Calculations on tetragonal CoAl3 (P4/mmm, No. 123) with MACE-MPA-0 (machine-learned potential) yield a unit cell volume (4 atoms) of 56.07 Å³ and a volume per atom of 14.02 Å³.
Calculations on orthorhombic Li2AgF5 (Cmcm, No. 63) with PBE+D3(BJ) (remark: doubtful: it relaxed to a cell whose proportions differ from the given one's by over 8%) yield a conventional cell volume of 422.8 Å³ and a number of atoms in the cell of 32.
With r²SCAN+U, we obtain for triclinic Cs2PaNp3O12 (P-1, No. 2) a unit cell volume of 351.7 Å³, a number of formula units Z of 1 and a volume per atom of 19.54 Å³.
Calculations on orthorhombic TiSSe (I2_12_12_1, No. 24) with LDA yield a cell volume (12 atoms) of 285.6 Å³.
Calculations on orthorhombic CdHg3STe3 (Pmm2, No. 25) with r2SCAN yield a unit cell volume of 262.5 Å³ and a number of formula units Z of 1.
Calculations on tetragonal Cs3AlF6 (I4/mmm, No. 139) with HSE06 yield a unit-cell volume of 417.1 Å³ and a number of atoms in the cell of 20.
Calculations on tetragonal SrCuAlN (P4/nmm, No. 129) with PET-MAD-S 1.6 (machine-learned potential) yield a conventional cell volume (8 atoms) of 137.8 Å³ and a volume per atom of 17.23 Å³.
Calculations on hexagonal SmPd2Al3 (P6/mmm, No. 191) with LAK yield a unit cell volume (6 atoms) of 110.2 Å³ and a volume per atom of 18.36 Å³.